First-principles data

ilmenite-type silver bismuthate by DFT (r2SCAN) -> real part of the relative permittivity at 633 nm 4.1, absorptive part ε_2 of the complex permittivity for 633 nm light 5.1
ZrGa3 (space group Pm-3m) by DFT (r2SCAN) -> real part of the relative permittivity at 633 nm -7.1, absorptive part ε_2 of the complex permittivity for 633 nm light 17
ZrFeZn4 (space group F-43m) by DFT (r2SCAN) -> real part of the relative permittivity at 633 nm -0.74, absorptive part ε_2 of the complex permittivity for 633 nm light 22
Sr2ScPt4Zn3 (space group P-4m2) by DFT (r2SCAN) -> real part of the relative permittivity at 633 nm -5.5, absorptive part ε_2 of the complex permittivity for 633 nm light 15
AlCr2S4 (space group Fd-3m) by DFT (r2SCAN) -> real part of the relative permittivity at 633 nm 6.3, absorptive part ε_2 of the complex permittivity for 633 nm light 1.6
rhombohedral SrCaIrAl intermetallic (space group R3m) by r²SCAN+rVV10 -> real part of the relative permittivity at 633 nm 0.94, absorptive part ε_2 of the complex permittivity for 633 nm light 11
Sc2Os5B4 (space group Pbam) by DFT (r2SCAN) -> real part of the relative permittivity at 633 nm 25, absorptive part ε_2 of the complex permittivity for 633 nm light 16
Bi3AsSe2 (space group C2/c) by r²SCAN+rVV10 -> real part of the relative permittivity at 633 nm -20, absorptive part ε_2 of the complex permittivity for 633 nm light 42
hexagonal Nb5Ge3C (space group P63/mcm) by DFT (r2SCAN) -> real part of the relative permittivity at 633 nm 1.4, absorptive part ε_2 of the complex permittivity for 633 nm light 24
LaAu5Ga2 (space group Immm) by DFT (r2SCAN) -> real part of the relative permittivity at 633 nm -12, absorptive part ε_2 of the complex permittivity for 633 nm light 17
Ti6IrPt (space group Pm-3) by DFT (r2SCAN) -> real part of the relative permittivity at 633 nm -8.5, absorptive part ε_2 of the complex permittivity for 633 nm light 29
La2Pt3Ge4Si (space group P-4m2) by DFT (r2SCAN) -> real part of the relative permittivity at 633 nm -1.8, absorptive part ε_2 of the complex permittivity for 633 nm light 20